| crystal | symmetry | theory | result |
|---|---|---|---|
| AgNbCl6 (silver niobium chloride) | R-3 | r2SCAN+rVV10 | cell volume V (hexagonal axes) 573.8 Å³; number of atoms in the cell 24; volume per atom 23.91 Å³ |
| In2AsSb | R3m | SevenNet-l3i5 (machine-learned potential) | volume of the conventional unit cell (hexagonal axes) 794.2 Å³; number of formula units Z 6 |
| TiMoB (titanium molybdenum boride) | Cmcm | r²SCAN | cell volume 145.8 Å³; number of formula units Z 4; volume per atom 12.15 Å³ |
| Rb3ClBr2 | Immm | MS1 | unit cell volume (Z = 2) 493.8 Å³ |
| intermetallic Au2CdAl2 | P-4m2 | r²SCAN | unit cell volume 116.6 Å³; number of atoms in the cell 5; volume per atom 23.32 Å³ |
| CaBi3O7 (calcium bismuth oxide) | Pnma | r2SCAN+rVV10 | unit-cell volume 665.7 Å³; number of atoms in the cell 44 |
| YSnSe (yttrium tin selenide) | P4/nmm | r2SCAN+rVV10 | unit cell volume (6 atoms) 150.3 Å³; volume per atom 25.05 Å³ |
| Ag3SnSe4 | Fmm2 | GGA-PBEsol | unit cell volume 841.0 Å³; number of atoms in the cell 32; volume per atom 26.28 Å³ |
| Zr2MnVPt4 | Cmmm | PET-OMat-S (machine-learned potential) | unit-cell volume (16 atoms) 258.8 Å³; volume per atom 16.17 Å³ |
| C10H7Sb3 | P-1 | r2SCAN+rVV10 | cell volume V (40 atoms) 599.6 Å³; volume per atom 14.99 Å³ |
| La2HfO5 (lanthanum hafnium oxide) | Pnma | r²SCAN | volume of the conventional unit cell (32 atoms) 524.2 Å³ |
| InI (indium iodide) | P63/mmc | GGA-PBEsol | volume of the unit cell (Z = 2) 157.8 Å³ |
| K2W3O9 (potassium tungsten oxide) | P-3m1 | GGA-PBEsol | volume of the conventional unit cell (14 atoms) 175.9 Å³ |
| TiTaN2 | P3m1 | GGA-PBEsol | unit cell volume 49.21 Å³; number of atoms in the cell 4 |
| IrCo3 | R-3m | GGA-PBE | conventional cell volume (hexagonal axes, 12 atoms) 145.7 Å³ |
| LiPdIrF6 (lithium palladium iridium fluoride) | P-31c | r²SCAN | volume of the unit cell (Z = 2) 216.5 Å³ |